Calculated properties

Compound; Symmetry; Functional; Electrons per atom (filled shells, Zn 3d); Band centre from the valence band top (filled shells, Zn 3d) [eV]; Electrons per atom (filled shells, V 3d); Band centre from the valence band top (filled shells, V 3d) [eV]; Electrons per atom (filled shells, O 2p); Band centre from the valence band top (filled shells, O 2p) [eV]
Mg14ZnVO16; P4/mmm; r²SCAN+U; 9.9; -7.02; 3.6; -1.10; 5.5; -4.95